Q: What does the study of a defect in HSE06 (with r2SCAN's lattice and size correction) give for S on N's site in beta-Si3N4 [P63/m]?
A: The depth of the defect donor level from the conduction band edge (HSE06 hybrid functional) is 1.84 eV, the HSE06 defect acceptor level above the VBM is 3.93 eV and the HSE06-calculated depth ΔE of the deepest defect level from the closer of E<sub>c</sub> and E<sub>v</sub> is 1.84 eV.